## Ho(OH)S [#11]
r²SCAN results
electron DOS mass mde: 2.1 m₀
NC (300 K): 7.6e+19 cm⁻³
energy difference between the first and second conduction bands: 0.66 eV
effective mass of a hole (m*h): 1.0 m₀
effective hole mass for density of states calculations: 1.6 m₀
effective DOS Nv (T = 300 K): 5.2e+19 cm⁻³